{"formula": "IrFeTiHf", "sg": "F-43m, cubic", "xc": "r2SCAN meta-GGA", "unscreened Drude plasma frequency ħω_p [eV]": 3.78, "energy of the lowest-lying plasmon [eV]": 14.52, "solar absorptance of an opaque sample [%]": 43, "daylight transmittance of a 10 nm film [%]": 21, "interband ε_2 averaged over 800–2500 nm": 37}